Mn23B6 (space group Fm-3m); r2SCAN meta-GGA; states at the Fermi level 0.57 per eV per atom
HfPd2Al5 (space group I4/mmm); r2SCAN meta-GGA; states at the Fermi level 0.19 per eV per atom
Zr2CuAl5 (space group No. 55); r2SCAN meta-GGA; states at the Fermi level 0.26 per eV per atom
Ti3ON3 (space group No. 217); r2SCAN meta-GGA; states at the Fermi level 0.20 per eV per atom